When intermetallic ScZrRu2 (Fm-3m) is calculated with LDA, the unit cell volume is 255.0 Å³, the number of atoms in the cell is 16 and the volume per atom is 15.94 Å³.
When Na2CrOCl5 (Cm) is calculated with PBEsol, the cell volume V is 423.7 Å³ and the number of formula units Z is 2.
When Bi2SbAu3F18 (Immm) is calculated with PBEsol, the unit cell volume (Z = 2) is 987.0 Å³ and the volume per atom is 20.56 Å³.
We ran PET-OMat-S (machine-learned potential) on the indium gallium aluminum nitride In2Ga2AlN5 (R3m) and found that its unit cell volume (hexagonal axes) is 396.3 Å³, its number of atoms in the cell is 30 and its volume per atom is 13.21 Å³.
We ran PBEsol on the barium tin tungsten oxide Ba4SnW2O12 (R-3m) and found that its unit-cell volume (hexagonal axes) is 792.9 Å³ and its number of atoms in the cell is 57.
When intermetallic Zr2RuNiBi2 (I-42d) is calculated with HSE06, the volume of the conventional unit cell is 499.4 Å³ and the number of atoms in the cell is 24.
We ran r²SCAN+rVV10 on the titanium tungsten oxide TiWO4 (P2_1/c) and found that its conventional cell volume (24 atoms) is 258.7 Å³.
We ran PET-OMat-S (machine-learned potential) on the lithium calcium aluminum antimonide LiCaAlSb2 (Pmmm) and found that its unit cell volume (Z = 1) is 168.0 Å³ and its volume per atom is 33.60 Å³.
When InAlN2 (P3m1) is calculated with SevenNet-0 (machine-learned potential), the cell volume is 53.21 Å³ and the number of atoms in the cell is 4.
We ran r²SCAN on Ga5AlN4Sb2 (P3m1) and found that its volume of the unit cell is 198.4 Å³, its number of formula units Z is 1 and its volume per atom is 16.53 Å³.
When Zn4PoSe3 (I-42m) is calculated with r²SCAN, the unit-cell volume (Z = 2) is 395.7 Å³.
When Sc2Ga4AlInO12 (C2) is calculated with r²SCAN, the volume of the unit cell is 458.3 Å³ and the number of formula units Z is 2.
We ran r²SCAN on the cobalt nickel nitride Co3NiN (Pm-3m) and found that its cell volume (5 atoms) is 50.70 Å³ and its volume per atom is 10.14 Å³.
When SiGe2C (P3m1) is calculated with rev-vdW-DF2, the unit cell volume is 67.04 Å³ and the number of atoms in the cell is 4.
When the molybdenum platinum telluride MoPtTe4 (P-6m2) is calculated with rev-vdW-DF2, the cell volume V is 153.1 Å³, the number of atoms in the cell is 6 and the volume per atom is 25.52 Å³.
When Ca2CO4 (Pnma) is calculated with MACE-MPA-0 (machine-learned potential), the volume of the conventional unit cell (Z = 4) is 353.0 Å³.
We ran PBEsol on Eu2Mg4SiGe3 (Amm2) and found that its volume of the unit cell is 430.0 Å³ and its number of formula units Z is 2.
When the hafnium tungsten nickel boride HfWNi2B2 (Pmn2_1) is calculated with r²SCAN, the volume of the unit cell is 131.3 Å³ and the number of formula units Z is 2.
When the barium indium bismuth antimonide Ba2In6BiSb (Amm2) is calculated with vdW-DF2, the unit cell volume is 797.1 Å³ and the number of atoms in the cell is 20.
We ran MACE-MPA-0 (machine-learned potential) on HfMn4Al8 (I4/mmm) and found that its volume of the unit cell (Z = 2) is 374.0 Å³.
When LiH (Fm-3m) is calculated with r²SCAN, the conventional cell volume is 64.24 Å³ and the number of formula units Z is 4.
When Cr4Fe (I4/m) is calculated with PET-OMat-S (machine-learned potential), the volume of the unit cell (10 atoms) is 114.4 Å³.
When the hafnium zirconium selenide HfZrSe4 (P2_1/m) is calculated with r²SCAN, the unit cell volume is 280.2 Å³ and the number of formula units Z is 2.
When the barium copper oxide BaCu2O2 (I4_1/amd) is calculated with PBEsol, the unit cell volume is 320.8 Å³ and the number of atoms in the cell is 20.